Calculations on lithium disilicate (Ccc2) with r2SCAN+rVV10 yield a ρ of 2.48 g/cm^3, an E_compound − E_competing phases of 1 meV per atom and a cohesive energy Ec of 5.87 eV/atom. Experimentally, it has a density of 2.454 g/cm³ (orthorhombic).

Calculations on Nb2Se5 (I4/mmm) (external pressure of 1 GPa) with RPBE yield an average volume per atom of 40.7 Å3/atom.

Calculations on B2CIr2Pa (I4/mmm) with r2SCAN meta-GGA yield a net spin moment of 0.11 μB/atom.

Calculations on c-boron nitride with r2SCAN+D3(BJ) yield a hole effective mass mh* harmonically averaged over directions of 0.503 m0.

Calculations on S2Se4Sn2V (C2/m) with MS2 yield a net spin moment of 0.14 μB/atom.

Calculations on CdNa3O6Tc (C2) with HSE06 hybrid DFT yield a theoretical direct gap Eg^dir of 2.17 eV.

With r2SCAN meta-GGA, we obtain for gallium oxyhydroxide (R3m) a net spin moment of 0.00 μB/atom.

Calculations on GaBP2 (R3m) (+1.5% uniaxial strain along [11-20]) with DFT (PBEsol) yield a G_Hill of 79.17 GPa, a VRH-averaged elastic modulus E of 190.8 GPa, a strain-induced change in total energy of 1.894 meV per atom, a uniaxial stress (+ tensile, − compressive) of 2.700 GPa and a νH of 0.205.

Calculations on MoSi2-type FeAl2 (I4/mmm) with r2SCAN meta-GGA yield a ρ of 4.81 g/cm^3, an E_compound − E_competing phases of -33 meV per atom, a cohesive energy Ec of 4.21 eV/atom and an electronic density of states at the Fermi level N(EF) of 0.01 per eV per atom.

Calculations on Nb4C3 (Pm-3m) with r2SCAN+rVV10 yield a smallest principal plasma frequency of 4.23 eV, an intraband plasma frequency maximised over crystal directions of 4.23 eV, a root-mean-square band velocity at EF of 3.81 10⁵ m/s, a ρλ product of 11.4 10⁻¹⁶ Ω m², a best-axis resistivity scaling figure of merit ρ0 × λ of 11.4 10⁻¹⁶ Ω m² and a (ρλ)_max (worst axis) of 11.4 10⁻¹⁶ Ω m².

Calculations on CNbTa (P3m1) with r2SCAN meta-GGA (remark: doubtful) yield a mean Fermi velocity ⟨vF⟩ of 3.758 10⁵ m/s.

Calculations on PPtY (P-6m2) with r2SCAN meta-GGA yield a ρ of 9.16 g/cm^3, an E_compound − E_competing phases of -71 meV per atom and an electronic density of states at the Fermi level N(EF) of 0.36 per eV per atom.